First-principles data

Ir2 Pt1 [Immm]; r²SCAN; energy above the convex hull: 74 meV/atom; cohesive energy of the solid: 6.57 eV atom⁻¹; electronic density of states at the Fermi level N(E_F): 1.19 per eV per atom; bare Sommerfeld coefficient: 8.43 mJ/(mol K²); D_calc: 22.05 g/cm^3; formation energy with SOC: 0.072 eV atom⁻¹
La1 Y2 [C2/m]; r²SCAN; energy above the convex hull: 25 meV/atom; cohesive energy of the solid: 4.03 eV atom⁻¹; electronic density of states at the Fermi level N(E_F): 0.96 per eV per atom; bare Sommerfeld coefficient: 6.81 mJ/(mol K²); D_calc: 4.94 g/cm^3
Ba3 Ga4 Ir2 [C2/m]; r²SCAN; energy above the convex hull: 79 meV/atom; cohesive energy of the solid: 4.02 eV atom⁻¹; electronic density of states at the Fermi level N(E_F): 0.60 per eV per atom; bare Sommerfeld coefficient: 12.69 mJ/(mol K²); D_calc: 7.57 g/cm^3; formation energy with SOC: -0.489 eV atom⁻¹
VZn7 [Fm-3m]; r²SCAN; energy above the convex hull: 28 meV/atom; cohesive energy of the solid: 1.90 eV atom⁻¹; electronic density of states at the Fermi level N(E_F): 0.36 per eV per atom; bare Sommerfeld coefficient: 6.72 mJ/(mol K²); D_calc: 7.44 g/cm^3
Ga2 In1 Zn1 [P4/mmm]; r²SCAN; energy above the convex hull: 128 meV/atom; cohesive energy of the solid: 2.26 eV atom⁻¹; electronic density of states at the Fermi level N(E_F): 0.34 per eV per atom; bare Sommerfeld coefficient: 3.20 mJ/(mol K²); D_calc: 6.92 g/cm^3
Co2 Ni1 Pt1 [P4/mmm], (001)-plane biaxial strain: -2.4%; PBEsol+DMFT; Sommerfeld constant: 93.64 mJ/(mol K²)
Bi4 C3 Sc10 [I4/mmm]; r²SCAN; energy above the convex hull: 0.0 meV/atom; cohesive energy of the solid: 5.04 eV atom⁻¹; electronic density of states at the Fermi level N(E_F): 0.69 per eV per atom; bare Sommerfeld coefficient: 27.5 mJ/(mol K²); D_calc: 6.40 g/cm^3; formation energy with SOC: -0.768 eV atom⁻¹
Ti4GaC2P [P-6m2]; r²SCAN; energy above the convex hull: 47 meV/atom; cohesive energy of the solid: 6.00 eV atom⁻¹; electronic density of states at the Fermi level N(E_F): 0.50 per eV per atom; bare Sommerfeld coefficient: 9.44 mJ/(mol K²); D_calc: 5.00 g/cm^3
Ni3 Sb1 [Pm-3m]; PBEsol+DMFT; Sommerfeld constant: 16.124 mJ/(mol K²)
In1 Pu2 Tc1 [P4/mmm]; r²SCAN; energy above the convex hull: 77 meV/atom; cohesive energy of the solid: 4.01 eV atom⁻¹; electronic density of states at the Fermi level N(E_F): 1.19 per eV per atom; bare Sommerfeld coefficient: 11.20 mJ/(mol K²); D_calc: 12.78 g/cm^3; formation energy with SOC: -0.245 eV atom⁻¹
AlB2 [P6/mmm]; r²SCAN; isotropically averaged linear thermal expansion coefficient (TEC) at 300 K: 9.443 10⁻⁶/K; Grüneisen γ(300 K): 1.711; heat capacity C_p at 300 K: 48.03 J/(mol K); S at 298.15 K: 35.79 J/(mol K); vs expt.: heat capacity = 43.64 J/(mol K) (AlB2 type), standard entropy = 34.73 J/(mol K) (298.15 K)
AuSn4As3 [R3m]; r²SCAN+rVV10; energy above the convex hull: 107 meV/atom; cohesive energy of the solid: 3.36 eV atom⁻¹; electronic density of states at the Fermi level N(E_F): 0.23 per eV per atom; bare Sommerfeld coefficient: 4.32 mJ/(mol K²); D_calc: 6.16 g/cm^3; formation energy with SOC: 0.004 eV atom⁻¹
Ca2Ni4AsP3 [P-4m2]; r²SCAN; energy above the convex hull: 70 meV/atom; cohesive energy of the solid: 4.40 eV atom⁻¹; electronic density of states at the Fermi level N(E_F): 0.56 per eV per atom; bare Sommerfeld coefficient: 13.2 mJ/(mol K²); D_calc: 5.43 g/cm^3
SrPd4Sb12 [Im-3]; r²SCAN+rVV10; energy above the convex hull: 50 meV/atom; cohesive energy of the solid: 3.48 eV atom⁻¹; electronic density of states at the Fermi level N(E_F): 0.60 per eV per atom; bare Sommerfeld coefficient: 24.1 mJ/(mol K²); D_calc: 7.56 g/cm^3; formation energy with SOC: -0.339 eV atom⁻¹
Np3 O12 Pb1 Tl2 [R-3m]; r²SCAN; energy above the convex hull: 88 meV/atom; cohesive energy of the solid: 5.28 eV atom⁻¹; electronic density of states at the Fermi level N(E_F): 0.60 per eV per atom; bare Sommerfeld coefficient: 25.4 mJ/(mol K²); D_calc: 8.20 g/cm^3; formation energy with SOC: -2.287 eV atom⁻¹
Bi12NiO20 [C2]; r²SCAN+U; phonon entropy S_ph(50 K): 152 J/(mol K); phonon entropy S_ph(100 K): 366 J/(mol K); phonon entropy S_ph(200 K): 716 J/(mol K); phonon entropy S_ph(298 K): 977 J/(mol K); phonon entropy S_ph(600 K): 1502 J/(mol K); phonon entropy S_ph(1000 K): 1911 J/(mol K)
Co1 Ge1 Ti1 [P-62m]; r²SCAN; energy above the convex hull: 0.0 meV/atom; cohesive energy of the solid: 5.00 eV atom⁻¹; electronic density of states at the Fermi level N(E_F): 0.29 per eV per atom; bare Sommerfeld coefficient: 2.07 mJ/(mol K²); D_calc: 7.27 g/cm^3
N4 Ti1 V2 W1 [P3m1], using the TiTa₂WN₄ cell parameters; PBEsol+DMFT; Sommerfeld constant: 6.648 mJ/(mol K²)
Cu1 Na2 S4 Sb1 [Amm2], (001)-plane biaxial strain: -1.5%; PBEsol+DMFT; Sommerfeld constant: 7.816 mJ/(mol K²)
Ag1 Pd7 Se2 [I4/mmm]; r²SCAN; energy above the convex hull: 62 meV/atom; cohesive energy of the solid: 3.79 eV atom⁻¹; electronic density of states at the Fermi level N(E_F): 0.68 per eV per atom; bare Sommerfeld coefficient: 16.0 mJ/(mol K²); D_calc: 10.04 g/cm^3
Pt3 Rh1 W1 [C2/c]; r²SCAN; energy above the convex hull: 34 meV/atom; cohesive energy of the solid: 6.33 eV atom⁻¹; electronic density of states at the Fermi level N(E_F): 0.84 per eV per atom; bare Sommerfeld coefficient: 9.90 mJ/(mol K²); D_calc: 19.4 g/cm^3; formation energy with SOC: -0.233 eV atom⁻¹
Al1 Ga2 Ru3(010) [Cmmm], 6.3 Å slab; PBEsol+DMFT; Sommerfeld constant: 20.244 mJ/(mol K²)
Sn1 Te1 Ti1 [P4/nmm]; PBEsol+DMFT; Sommerfeld constant: 2.841 mJ/(mol K²)
Cu₆Sn₅ alloyed with Au at 1 of 12 Cu positions; r²SCAN; excess volume relative to the pure elements: -5.20 %; energy of formation ΔE_f: -0.0491 eV/atom; signed distance to the convex hull of competing phases (negative if stable): 0.012 eV/atom
C3 Hf2 In3 O2 Sc7 Sr2 [P4mm]; r²SCAN, harmonic, at constant volume; r2SCAN harmonic phonon heat capacity at 298 K: 414 J/(mol K)
HgPu2F7 [P-1]; r²SCAN+U; energy above the convex hull: 145 meV/atom; electronic density of states at the Fermi level N(E_F): 0.76 per eV per atom; bare Sommerfeld coefficient: 17.9 mJ/(mol K²); D_calc: 7.06 g/cm^3; DOS at E_F with SOC: 0.78 per eV per atom
Fe7 Ta2 [Fmmm]; r²SCAN; energy above the convex hull: 23 meV/atom; cohesive energy of the solid: 5.43 eV atom⁻¹; electronic density of states at the Fermi level N(E_F): 0.49 per eV per atom; bare Sommerfeld coefficient: 10.53 mJ/(mol K²); D_calc: 10.77 g/cm^3; formation energy with SOC: -0.037 eV atom⁻¹
Ag10 Mg6 Zn1 [P-31m]; r²SCAN; energy above the convex hull: 88 meV/atom; cohesive energy of the solid: 2.46 eV atom⁻¹; electronic density of states at the Fermi level N(E_F): 0.31 per eV per atom; bare Sommerfeld coefficient: 12.6 mJ/(mol K²); D_calc: 6.97 g/cm^3
C3 Hf1 Ti2 [Immm]; PBEsol+DMFT at 600 K with a fixed double counting; smaller of the magnetic-ion shares of the valence and conduction band edge states in DMFT, taken as 0 when no gap exists or a wide band sets it: 0.00 %; electronic heat capacity coefficient by DMFT: 2.4 mJ/(mol K²)
ScRuN [Pmma]; a learned potential, harmonic, at constant volume, without any electrons' part, on a structure that the potential relaxed and DFT didn't; harmonic heat capacity at 298 K by a learned potential: 60.0 J/(mol K)
Br9 Cs3 Mg1 Tl2 [P-3m1]; r²SCAN+rVV10; energy above the convex hull: 45 meV/atom; cohesive energy of the solid: 2.94 eV atom⁻¹; electronic density of states at the Fermi level N(E_F): 0.04 per eV per atom; bare Sommerfeld coefficient: 1.3 mJ/(mol K²); D_calc: 4.86 g/cm^3; formation energy with SOC: -1.443 eV atom⁻¹
9R Li [R-3m]; r²SCAN with the coupling to phonons; r2SCAN electronic specific heat coefficient γ, including any spin-orbit correction: 1.51 mJ/(mol K²); vs expt.: Li (bcc, Im-3m): Sommerfeld coefficient = 1.63 mJ/(mol K²)